Calculated properties

triclinic C<sub>18</sub>H<sub>14</sub>O<sub>2</sub> (#2) was studied in r2SCAN+rVV10, where its nearest neighbours (H–O) equals 1.00 Å, its nearest neighbours (C–H) equals 1.08 Å, its nearest neighbours (C–O) equals 1.25 Å and its nearest neighbours (C–C) equals 1.37 Å. Within r2SCAN+rVV10, orthorhombic BaAg<sub>2</sub>GaSe<sub>4</sub> (#23) is found to have a nearest neighbours (Ga–Se) of 2.40 Å, a nearest neighbours (Ag–Se) of 2.58 Å and a nearest neighbours (Ba–Se) of 3.31 Å. monoclinic NpH<sub>2</sub>Cl<sub>8</sub> (#12) was studied in r2SCAN+rVV10, where its nearest neighbours (H–Cl) equals 1.29 Å and its nearest neighbours (Np–Cl) equals 2.44 Å. Within DFT-r2SCAN, tetragonal SrLaIn<sub>2</sub> (#123) is found to have a nearest neighbours (La–In) of 3.47 Å and a nearest neighbours (Sr–In) of 3.47 Å. orthorhombic SrIn<sub>6</sub>Sn<sub>5</sub> (#71) was studied in DFT-r2SCAN, where its nearest neighbours (Sn–Sn) equals 3.13 Å, its nearest neighbours (In–In) equals 3.24 Å, its nearest neighbours (In–Sn) equals 3.24 Å and its nearest neighbours (Sr–In) equals 3.52 Å. Within DFT-r2SCAN, tetragonal YSc<sub>3</sub>Ga<sub>4</sub> (#123) is found to have a nearest neighbours (Sc–Ga) of 2.90 Å and a nearest neighbours (Y–Ga) of 2.99 Å. Within DFT-r2SCAN, LaNiAuAl5 (Imm2) is found to have a nearest neighbours (Ni–Al) of 2.27 Å, a nearest neighbours (Au–Al) of 2.47 Å and a nearest neighbours (La–Ni) of 3.21 Å. monoclinic NbOIBr<sub>2</sub> (#5) was studied in r2SCAN+rVV10, where its nearest neighbours (Nb–O) equals 1.80 Å, its nearest neighbours (Nb–Br) equals 2.45 Å and its nearest neighbours (Nb–I) equals 2.66 Å. Within DFT-r2SCAN, Li4RhIrO6 (C2) is found to have a nearest neighbours (Ir–O) of 1.98 Å, a nearest neighbours (Rh–O) of 2.03 Å and a nearest neighbours (Li–O) of 2.04 Å. rhombohedral Cs<sub>8</sub>H<sub>3</sub>Br<sub>4</sub>Cl (#166) was studied in r2SCAN+rVV10, where its nearest neighbours (Cs–H) equals 3.28 Å, its nearest neighbours (Cs–Cl) equals 3.39 Å and its nearest neighbours (Cs–Br) equals 3.51 Å. Within r2SCAN+U, rhombohedral Sr<sub>7</sub>CaCo<sub>4</sub>Fe<sub>4</sub>O<sub>24</sub> (#160) is found to have a nearest neighbours (Co–O) of 1.89 Å, a nearest neighbours (Fe–O) of 1.90 Å, a nearest neighbours (Ca–O) of 2.62 Å and a nearest neighbours (Sr–O) of 2.68 Å. Within DFT-r2SCAN, tetragonal Sc<sub>2</sub>Ru<sub>5</sub>SiB<sub>2</sub> (#127) is found to have a nearest neighbours (Ru–B) of 2.20 Å, a nearest neighbours (Ru–Si) of 2.53 Å and a nearest neighbours (Sc–B) of 2.62 Å. hexagonal NaNbSe<sub>2</sub> (#194) was studied in DFT-r2SCAN, where its nearest neighbours (Nb–Se) equals 2.63 Å and its nearest neighbours (Na–Se) equals 2.92 Å. Sr8CaMg2 (C2/m) was studied in DFT-r2SCAN, where its nearest neighbours (Sr–Mg) equals 3.55 Å and its nearest neighbours (Sr–Ca) equals 3.90 Å. Within DFT-r2SCAN, orthorhombic Mg<sub>14</sub>ZrBi (#38) is found to have a nearest neighbours (Mg–Mg) of 3.08 Å and a nearest neighbours (Zr–Bi) of 3.14 Å. Within DFT-r2SCAN, cubic LaCuZn<sub>2</sub> (#216) is found to have a nearest neighbours (Cu–Zn) of 2.93 Å and a nearest neighbours (La–Zn) of 2.93 Å. Within r2SCAN+rVV10, tetragonal Cs<sub>5</sub>S<sub>3</sub> (#87) is found to have a nearest neighbours (S–S) of 2.13 Å, a nearest neighbours (Cs–Cs) of 3.31 Å and a nearest neighbours (Cs–S) of 3.39 Å. Ca2IrPdAl4 (Amm2) was studied in DFT-r2SCAN, where its nearest neighbours (Ir–Al) equals 2.52 Å, its nearest neighbours (Pd–Al) equals 2.56 Å, its nearest neighbours (Ca–Ir) equals 2.88 Å and its nearest neighbours (Ca–Pd) equals 2.88 Å. Within DFT-r2SCAN, tetragonal LaRh<sub>3</sub>P (#107) is found to have a nearest neighbours (Rh–P) of 2.24 Å and a nearest neighbours (La–Rh) of 2.98 Å. Within DFT-r2SCAN, cubic NbMn<sub>4</sub>Ir (#216) is found to have a nearest neighbours (Mn–Mn) of 2.41 Å, a nearest neighbours (Mn–Ir) of 2.86 Å and a nearest neighbours (Nb–Mn) of 2.87 Å. Within DFT-r2SCAN, full-Heusler Co<sub>2</sub>ZrGa is found to have a nearest neighbours (Co–Ga) of 2.63 Å and a nearest neighbours (Co–Zr) of 2.63 Å. rhombohedral Tl<sub>4</sub>ErY<sub>3</sub>S<sub>8</sub> (#166) was studied in r2SCAN+rVV10, where its nearest neighbours (Er–S) equals 2.72 Å, its nearest neighbours (Y–S) equals 2.74 Å and its nearest neighbours (Tl–S) equals 3.21 Å. Within DFT-r2SCAN, KNiSnS3 (P21/m) is found to have a nearest neighbours (Ni–S) of 2.26 Å, a nearest neighbours (Sn–S) of 2.56 Å and a nearest neighbours (K–S) of 3.26 Å. Within r2SCAN+rVV10, monoclinic K<sub>3</sub>YAc<sub>2</sub>Te<sub>6</sub> (#12) is found to have a nearest neighbours (Y–Te) of 3.14 Å, a nearest neighbours (Ac–Te) of 3.32 Å and a nearest neighbours (K–Te) of 3.48 Å.